First-principles data

- thallium dilead pentabromide in I4/mcm, no. 140: r2SCAN+rVV10 CBM effective mass 0.71 m_e
- NbWS₃Se in P3m1, no. 156, antimony dopant on a sulfur site (SbS) (site 2 of 6), 1 out of 24: r2SCAN+D3(BJ) (remark: doubtful: the cells may differ in a second way, such as a distortion that only some of them made, so their differences needn't come from the stated change) density of states N(E) averaged over approximately E_F ± 0.4 eV 0.438 states/eV per atom
- Cu(BF₄)F in C2/c, no. 15: HSE06 ε_∞ 1.96, optical index n 1.40, n_max − n_min 0.070, below-gap reflectance 0.028, optical polarizability 4.95 Å³ per formula unit
- film of Ru(0001) on NaHoS₂(0001): r2SCAN+rVV10 shortest nearest-neighbor distance across the interface 2.97 Å, dipole-induced potential shift at the interface 1.96 eV
- BaSrZn₅ in Pnma, no. 62: r2SCAN Sr quadrupolar coupling magnitude 15.8 MHz, highest zero-field quadrupole resonance frequency of the Sr nuclei 2.56 MHz
- Rb₂Zn₃S₄ in Ibam, no. 72: r2SCAN vibrational free energy F_vib at T = 50 K 30 meV/atom, vibrational free energy F_vib at T = 100 K 25 meV/atom, vibrational free energy F_vib at T = 200 K 3 meV/atom, vibrational free energy F_vib at T = 298 K -30 meV/atom, vibrational free energy F_vib at T = 600 K -172 meV/atom, vibrational free energy F_vib at T = 1000 K -421 meV/atom
- Cr₂Mn₃Ga in P4/mmm, no. 123: r2SCAN Curie–Weiss temperature -3380 K
- Sr4CoHfO8 in Cmmm: r2SCAN+U CBM effective mass 47.00 m_e
- Mg3Ga2N4 in P42/n: r2SCAN magnetization M 0.00 μ_B/atom
- chalcostibite copper antimony disulfide: r2SCAN+SOC (remark: The undoped crystal's own electrons and holes change the coefficient by 10 μV/K or more up to 10¹⁹ per cm³ at 900 K, and the second set's often at heavier doping and lower temperature too. Those values, of which some even have their sign reversed, hang on the gap, and on giving electrons and holes the same relaxation time. r2SCAN usually makes a gap too narrow) intrinsic Seebeck coefficient along the a axis at 600 K -558 μV/K, intrinsic Seebeck coefficient along the a axis at 900 K -396 μV/K, undoped thermopower at 600 K with ∇T along b -600 μV/K, undoped thermopower at 900 K with ∇T along b -379 μV/K, Seebeck coefficient S_c of the undoped material at 600 K -337 μV/K, Seebeck coefficient S_c of the undoped material at 900 K -178 μV/K
- Fm-3m Pd(100) on Fm-3m SrS(100): r2SCAN+rVV10 with HSE06 band edges (remark: this method failed a lab check: a barrier's change between two metals on one substrate) electron barrier height 1.19 eV, hole barrier height 2.23 eV
- TaFeIr₂ in P4/mmm, no. 123: r2SCAN real permittivity ε′ at 633 nm 13, imaginary dielectric function ε_2(633 nm) 25
- thulium oxysulfide in P3̄m1, no. 164, evaluated at temperature T = 300 K: r2SCAN phonon thermal conductivity 16 W/(m K), isotopically pure lattice thermal conductivity 16 W/(m K), lattice thermal conductivity of a polycrystal with 100 nm grains 9.0 W/(m K), phonon thermal diffusivity 7.2 mm²/s, ρc_v 2.24 MJ/(m³ K), C_v-weighted anharmonic phonon linewidth as % of frequency 1.1
- LaCoRh2B in P4/mmm: r2SCAN average La Bader charge 1.42 e, average Co Bader charge 0.01 e, average Rh Bader charge -0.56 e, average B Bader charge -0.32 e
- Ba₂AuZn₄Ge₃ in P4̄m2, no. 115: r2SCAN N(E_F) 0.34 per eV per atom
- Fe₃Co in Cmcm, no. 63: r2SCAN+SOC Co orbital magnetic moment (spin quantization axis along b) 0.065 μ_B, Co orbital moment for magnetization along the c axis 0.065 μ_B